First-principles data

When the (010) surface of Sr2SiO4 (Pnma) (another cut) is calculated with r2SCAN (remark: may be polar), the surface formation energy is 1.67 J m⁻². We ran r2SCAN+rVV10 on Cs2UO14N4(111) surface (P21/c, no. 14) and found that its surface formation energy is 0.21 J m⁻². We ran r2SCAN on In3O4(111) surface (Fd-3m, no. 227) and found that its surface formation energy is 0.40 J m⁻². When Mo2CrCN2(11-20) surface (P-6m2, no. 187) (4.2 Å film) is calculated with PBEsol, the surface formation energy is 3.03 J m⁻². We ran r2SCAN on Bi2Sn2Ba(01-15) surface (R-3m, no. 166) and found that its surface formation energy is 0.30 J m⁻². When Sn3Co4Sb6S3(01-12) surface (R-3, no. 148) (no spin) is calculated with r2SCAN (remark: may be polar), the surface formation energy is 0.93 J m⁻². When the (100) surface plane of VO2F (vanadium dioxyfluoride) (Pnma, no. 62) is calculated with r2SCAN+rVV10, the surface formation energy is 0.19 J m⁻². When Ga2TeS2(101) surface (I41md, no. 109) is calculated with r2SCAN+rVV10 (remark: may be polar), the surface formation energy is 0.67 J m⁻².